DFT results

crystal & symmetry & method & result \\
\hline
KLaTiO$_{4}$ & I4mm & DFT-PBEsol & unit cell volume (14 atoms) 187.2 Å³; volume per atom 13.37 Å³ \\
Nb$_{4}$GaAlC$_{2}$ & P$\bar{6}$m2 & DFT (r2SCAN) & unit cell volume 116.0 Å³; number of formula units Z 1; volume per atom 14.50 Å³ \\
LaAg$_{3}$Al$_{2}$ & P6/mmm & hybrid DFT (HSE06) & unit cell volume 123.2 Å³; number of atoms in the cell 6 \\
C15 CaIr$_{2}$ & Fd$\bar{3}$m & DFT (r2SCAN) & unit cell volume (24 atoms) 428.8 Å³ \\
BaZn$_{2}$AlGe & I4mm & DFT (r2SCAN) & unit cell volume (10 atoms) 220.0 Å³ \\
Fe$_{3}$CoMnNi & P4mm & MEAM (force field) & unit cell volume 70.05 Å³; number of atoms in the cell 6; volume per atom 11.67 Å³ \\
Fr5BrClI3 & Cm & hybrid DFT (HSE06) & unit cell volume 1142 Å³; number of formula units Z 2 \\
Sc5Hf3 & P-6m2 & DFT-PBEsol & unit cell volume (8 atoms) 179.7 Å³; volume per atom 22.46 Å³ \\
half-Heusler ScNiSb & - & DFT-PBE & unit cell volume 229.3 Å³; number of atoms in the cell 12 \\
calcium gold nitride Ca2AuN & Cmcm, no. 63 & DFT-PBE & unit cell volume (Z = 4) 321.8 Å³; volume per atom 20.11 Å³ \\
Sc2AgSi2 & P4/mbm & WC & unit cell volume 173.7 Å³; number of formula units Z 2 \\
CoAuNi$_{2}$Si$_{4}$ & Pm & DFT-PBEsol & unit cell volume 102.4 Å³; number of formula units Z 1 \\
CsScMgF$_{6}$ & P312 & DFT-PBEsol & unit cell volume (Z = 1) 163.6 Å³ \\
Hf$_{5}$Zn$_{4}$ & I4/mmm & DFT (r2SCAN) & unit cell volume 328.7 Å³; number of atoms in the cell 18 \\
Ba7Ti20IrO36 & P1 & r²SCAN+U & unit cell volume 799.4 Å³; number of atoms in the cell 64 \\
NiCoSnO$_{5}$ & P$\bar{1}$ & r²SCAN+U+rVV10 & unit cell volume 158.7 Å³; number of formula units Z 2 \\
HfN & P6$_{3}$mc & DFT-PBE & unit cell volume 59.50 Å³; number of atoms in the cell 4 \\
ZnCdS$_{2}$ & P4/mmm & SevenNet-0 (machine-learned potential) & unit cell volume (4 atoms) 75.73 Å³ \\
2H epsilon-GaSe & - & PBE+D3(BJ) & unit cell volume 195.3 Å³; number of formula units Z 4 \\
InB3As2Sb2 & P-4m2 & hybrid DFT (HSE06) & unit cell volume 152.3 Å³; number of atoms in the cell 8 \\
orthorhombic SrCuO$_{2}$ & - & DFT (r2SCAN) & unit cell volume (16 atoms) 228.0 Å³ \\
CaS$_{2}$ & C2/c & DFT (r2SCAN) & unit cell volume (12 atoms) 268.8 Å³ \\
Cs2TlPbF6 & Fm-3m & r²SCAN+rVV10 & unit cell volume 853.6 Å³; number of atoms in the cell 40 \\
VSTe & I2$_{1}$2$_{1}$2$_{1}$ & DFT-PBEsol & unit cell volume (Z = 4) 306.1 Å³ \\
TlGaSe2 & I4/mcm & r²SCAN+rVV10 & unit cell volume (16 atoms) 413.6 Å³; volume per atom 25.85 Å³ \\
gold chromium sulfide AuCrS4 & P2/m, no. 10 & DFT (r2SCAN) & unit cell volume (6 atoms) 117.1 Å³ \\
Ge$_{3}$Si & P2$_{1}$/m & MACE-MPA-0 (machine-learned potential) & unit cell volume (8 atoms) 181.3 Å³ \\
Li7TaO6 & R3 & DFT (LDA) & unit cell volume (hexagonal axes, Z = 3) 368.2 Å³; volume per atom 8.767 Å³ \\
Na$_{5}$Cu$_{3}$(PO$_{4}$)$_{4}$ & P$\bar{1}$ & DFT (r2SCAN) & unit cell volume (Z = 1) 329.6 Å³ \\
KPa$_{2}$S$_{5}$ & Immm & r²SCAN+rVV10 & unit cell volume (Z = 2) 396.8 Å³; volume per atom 24.80 Å³ \\
In$_{4}$SbAs$_{2}$P & P$\bar{4}$2m & DFT (LDA) & unit cell volume 227.1 Å³; number of atoms in the cell 8 \\
SrCaCdAsSb & Cmc2$_{1}$ & hybrid DFT (HSE06) & unit cell volume (20 atoms) 593.5 Å³ \\